Computed values

Calculations on tetragonal Hf3FeNi2 in P4/mmm, No. 123 with PBEsol+DMFT yield an electronic specific-heat coefficient γ of 13.794 mJ/(mol K²).

With PBEsol+DMFT, we obtain for tetragonal Sc2PdZn in P4/mmm, No. 123 an electronic specific-heat coefficient γ of 5.988 mJ/(mol K²).

With PBEsol+DMFT, we obtain for monoclinic CoVS3 in P21/m, No. 11 an electronic specific-heat coefficient γ of 8.080 mJ/(mol K²).

Calculations on the (100) surface of CoGe in Pnma (5.4 Å film) with PBEsol+DMFT yield an electronic specific-heat coefficient γ of 30.06 mJ/(mol K²).

With PBEsol+DMFT, we obtain for the (001) surface plane of monoclinic CoCrP2 in P21/m, No. 11 (t_film = 11.6 Å) an electronic specific-heat coefficient γ of 14.376 mJ/(mol K²).

Calculations on orthorhombic Zr2NiAl in Pmm2, No. 25 with PBEsol+DMFT yield an electronic specific-heat coefficient γ of 12.396 mJ/(mol K²).

With PBEsol+DMFT, we obtain for trigonal Nb2VS6 in P-31m, No. 162 an electronic specific-heat coefficient γ of 40.032 mJ/(mol K²).

With PBEsol+DMFT, we obtain for rhombohedral VTiNbS6 in R3, No. 146 an electronic specific-heat coefficient γ of 27.603 mJ/(mol K²).